Simulation summary

Formula	Symmetry	System	Method	Remark	Result
Si3As4	#176	-	PET-OMat-S (machine-learned potential)	-	softest optical mode frequency at q = 0 (negative if unstable) -86.69 1/cm
Cu4Ti3	#139	+1% strain along [001], no Poisson relaxation	PBEsol	-	softest optical mode frequency at q = 0 (negative if unstable) 114.7 1/cm
Zr2RhNiCu2Al2	P-4m2	-	PBEsol	-	softest optical mode frequency at q = 0 (negative if unstable) 47.03 1/cm
Ga2NSb	Pmc21	-	PBEsol	-	softest optical mode frequency at q = 0 (negative if unstable) 36.92 1/cm
GaAl2LuN4	#25	-	r2SCAN	-	softest optical mode frequency at q = 0 (negative if unstable) 116.2 1/cm; average ε∞ 5.235; n∞ (orientational average) 2.288
Sn4GeTe5	#79	applied [100]–[001] shear of +2.25%	PET-OMat-S (machine-learned potential)	-	softest optical mode frequency at q = 0 (negative if unstable) 37.84 1/cm
NiMoTi2	#123	-	EAM (force field)	-	softest optical mode frequency at q = 0 (negative if unstable) 151.4 1/cm
GeSi10C	#156	biaxially strained by +1.5% in the (11-20) plane, cell otherwise fixed	GFN1-xTB (tight binding)	-	softest optical mode frequency at q = 0 (negative if unstable) 43.09 1/cm
K2CdSnS4	C2	+1.6% uniaxial strain along [010], other dimensions held	r2SCAN	-	softest optical mode frequency at q = 0 (negative if unstable) 60.80 1/cm; average ε∞ 4.161; n∞ (orientational average) 2.040
AlV3Nb2	#166	biaxially strained by +2.4% in the (11-20) plane, cell otherwise fixed	PBEsol	-	softest optical mode frequency at q = 0 (negative if unstable) 130.2 1/cm
NiTiSi4	#166	+1.5% [11-20] uniaxial strain	r2SCAN	-	softest optical mode frequency at q = 0 (negative if unstable) 146.8 1/cm
A15 PtCr3	-	at 1.5 GPa	HSE06	doubtful: the run may have ended in a false, metastable or unconverged electronic or spin state	softest optical mode frequency at q = 0 (negative if unstable) -391.9 1/cm
Bi3Al3Cd2ZnSe3	#8	-	r2SCAN	-	softest optical mode frequency at q = 0 (negative if unstable) 38.36 1/cm
K2GeBr6	#87	-	SevenNet-l3i5 (machine-learned potential)	-	softest optical mode frequency at q = 0 (negative if unstable) 10.46 1/cm
Al3GaSb4	#160	-	PBEsol	-	softest optical mode frequency at q = 0 (negative if unstable) 38.12 1/cm
PbCa3F8	#221	+1.6% biaxial strain parallel to (001)	r2SCAN	-	softest optical mode frequency at q = 0 (negative if unstable) 91.85 1/cm; average ε∞ 2.437; n∞ (orientational average) 1.561; ne − no -0.009